h-ZrRuP [P-62m, no. 189] was studied in DFT-PBEsol, where its volume of the unit cell equals 134.2 Å³ and its number of atoms in the cell equals 9. Within optB88-vdW, SnZr2S2Se4 [C2, no. 5] is found to have a volume of the unit cell of 467.5 Å³, a number of formula units Z of 2 and a volume per atom of 25.97 Å³. Sc3Si [P63/mmc, no. 194] was studied in DFT-r2SCAN, where its unit-cell volume (Z = 2) equals 159.1 Å³. Within DFT-PBEsol, In2GaAlN4 [P3m1, no. 156] is found to have a cell volume V (8 atoms) of 105.2 Å³.